{"compound": "Al4UC4", "space_group": "I4/m, No. 87", "method": "r2SCAN", "unit cell volume [Å³]": 217.6, "number of formula units Z": 2}
{"compound": "MoN2", "space_group": "P-6m2", "method": "PET-MAD-S 1.6 (machine-learned potential)", "unit cell volume [Å³]": 27.90, "number of atoms in the cell": 3}
{"compound": "PdTi2Sb3", "space_group": "P-4m2, No. 115", "method": "MACE-MPA-0 (machine-learned potential)", "unit cell volume (6 atoms) [Å³]": 121.8}
{"compound": "Al2NiPt3Y2", "space_group": "P3m1, No. 156", "method": "r²SCAN+rVV10", "unit cell volume [Å³]": 143.7, "number of formula units Z": 1}